Calculated properties

crystal  space group  functional  remark  result
K2BaGa4Si8Te24  P222  r²SCAN+rVV10  -  conventional cell volume 1382 Å³; number of formula units Z 1
Ba4H7  #194  DFT-r2SCAN  -  conventional cell volume (Z = 2) 413.2 Å³
Hf4PdAl  #97  DFT-r2SCAN  -  unit cell volume (Z = 2) 237.5 Å³; volume per atom 19.79 Å³
CsSc(SO4)2  #164  r²SCAN+rVV10  -  volume of the conventional unit cell 199.8 Å³; number of atoms in the cell 12
KYHfTiO6  #216  DFT-HSE06  -  unit cell volume 499.2 Å³; number of formula units Z 4
K2GeCl6  #87  PET-MAD-S 1.6 (machine-learned potential)  -  cell volume (18 atoms) 466.2 Å³
AgCdI3  #12  PBEsol+D3(BJ)  -  unit cell volume (Z = 4) 633.9 Å³
SrCuNiP2  I-4m2  DFT-r2SCAN  -  unit cell volume (Z = 2) 158.3 Å³
HfTa3N4  #47  DFT (LDA)  -  unit cell volume (Z = 1) 83.79 Å³
ScZr2NbC4  P-1  DFT-r2SCAN  -  conventional cell volume (Z = 2) 198.7 Å³
IrAsI  #156  PBE+D3(BJ)  -  cell volume V (3 atoms) 66.92 Å³
Au2SnSb  #123  DFT-PBEsol  -  cell volume V (4 atoms) 90.34 Å³; volume per atom 22.58 Å³
Cs2HgSn3Se8  #19  DFT-PBEsol  -  volume of the unit cell (Z = 4) 1840 Å³; volume per atom 32.85 Å³
alpha-cobalt metal  #194  DFT-PBEsol  -  volume of the conventional unit cell (2 atoms) 20.74 Å³
W9O24Cl5  P2  DFT-r2SCAN  -  unit-cell volume 1670 Å³; number of atoms in the cell 76
SrBa3S4  #123  DFT-HSE06  -  unit-cell volume 252.9 Å³; number of formula units Z 1
InGaB2As4  Amm2  DFT-r2SCAN  -  volume of the conventional unit cell 307.3 Å³; number of formula units Z 2; volume per atom 19.20 Å³
dipotassium disilicate  #72  DFT-r2SCAN  -  volume of the unit cell (72 atoms) 1185 Å³
Zr2CN  #2  DFT-PBEsol  -  unit cell volume 98.81 Å³; number of atoms in the cell 8
La5YGe4  #146  DFT-r2SCAN  -  cell volume (hexagonal axes, 90 atoms) 2683 Å³
Cu7Si2  #164  DFT-r2SCAN  -  conventional cell volume 104.9 Å³; number of atoms in the cell 9; volume per atom 11.65 Å³
TiPtHg  #129  vdW-DF2  doubtful: it relaxed to a cell whose proportions differ from the given one's by over 8%  conventional cell volume (6 atoms) 122.6 Å³
Al6AsP5  #5  r²SCAN+rVV10  -  volume of the conventional unit cell (Z = 2) 499.7 Å³; volume per atom 20.82 Å³
SrO2  Cmcm  TM  doubtful: it relaxed to a cell whose proportions differ from the given one's by over 8%  volume of the unit cell (Z = 4) 205.5 Å³